Calculations on KYS$_{2}$(0001) [R$\bar{3}$m] grown on InSe(0001) [P$\bar{6}$m2] with r²SCAN+rVV10 yield a separation work of 0.24 J/m², a minimum interfacial distance of 3.51 angstrom and a potential step due to the interface dipole of -2.12 eV.

Calculations on a CuAu(101) coating on HfO$_{2}$(001) (baddeleyite type) with r²SCAN+rVV10 (remark: this method failed a lab check: a work of adhesion's change between two substrates) yield an ideal work of separation (W$_{sep}$) of 1.05 J/m², a work of adhesion (limited to the metal's work of cohesion) of 1.05 J/m² and a Young contact angle θ$_{Y}$ of 105 °.

With r²SCAN+rVV10, we obtain for Pm-3n W(111) on P4/nmm LaOF(101) a minimum interfacial distance of 1.96 angstrom and a potential step due to the interface dipole of 1.88 eV.

Calculations on monoclinic MgZr$_{3}$Ti (C2/m, No. 12) with r2SCAN meta-GGA yield an intraband plasma frequency of 2.30 eV, an rms Fermi velocity ⟨v_F²⟩^(1/2) of 2.32 ×10⁵ m/s, an electrical resistivity times electron MFP of 23.4 ×10⁻¹⁶ Ω m², a ħω_p,min of 1.74 eV, a ħω_p (max) of 2.78 eV and a ρ × λ (best axis) of 16.5 ×10⁻¹⁶ Ω m².